{"formula": "Sc6CoIr3Sn2", "sg": "I4mm", "xc": "SevenNet-0 (machine-learned potential)", "conventional cell volume (Z = 2) [Å³]": 451.3}
{"formula": "lithium hexafluoromanganate(IV)", "sg": "P-3m1, trigonal", "xc": "PBE+U", "conventional cell volume [Å³]": 290.2, "number of atoms in the cell": 27}